{"compound": "KMnF4", "space_group": "P21/c", "method": "r2SCAN+U", "bulk modulus K [GPa]": 43}
{"compound": "RbFe2As2", "space_group": "I4/mmm", "method": "r2SCAN", "bulk modulus K [GPa]": 36}
{"compound": "Mg4VO5", "space_group": "R-3m", "method": "r2SCAN+U", "bulk modulus K [GPa]": 170}
{"compound": "ordered Zr2Si0.25Ge0.75", "space_group": "P422", "method": "PBEsol", "bulk modulus K [GPa]": 130}
{"compound": "Mg4PdAg2Au", "space_group": "R-3m", "method": "r2SCAN", "bulk modulus K [GPa]": 84}
{"compound": "ScCo2CP", "space_group": "Cmcm", "method": "r2SCAN", "bulk modulus K [GPa]": 203}
{"compound": "Sc3Rh2Ga4", "space_group": "C2/m", "method": "r2SCAN", "bulk modulus K [GPa]": 114}
{"compound": "Ba2RhCu", "space_group": "R3m", "method": "r2SCAN+rVV10", "bulk modulus K [GPa]": 22}
{"compound": "Mg10Si3O14(OH)4", "space_group": "Pnn2", "method": "MS2", "bulk modulus K [GPa]": 152, "measured": "Mg10Si3O14(OH)4 (superhydrous phase B, Pnnm): bulk modulus 142.6 GPa (quartz pressure standard, diamond anvil cell)"}
{"compound": "YMgZnIn", "space_group": "F-43m", "method": "r2SCAN", "bulk modulus K [GPa]": 59}
{"compound": "Rb2GeB4O9", "space_group": "P21", "method": "r2SCAN", "bulk modulus K [GPa]": 40}
{"compound": "YNi6Zn6", "space_group": "Immm", "method": "r2SCAN", "bulk modulus K [GPa]": 142}
{"compound": "MgGe2", "space_group": "R-3m", "method": "r2SCAN", "bulk modulus K [GPa]": 59}
{"compound": "AlSiTe", "space_group": "R-3m", "method": "r2SCAN", "bulk modulus K [GPa]": 24}
{"compound": "Zr3NbRh2", "space_group": "P4/mmm", "method": "r2SCAN", "bulk modulus K [GPa]": 156}
{"compound": "Rh3Pt5Zn4", "space_group": "P4/mmm", "method": "r2SCAN", "bulk modulus K [GPa]": 223}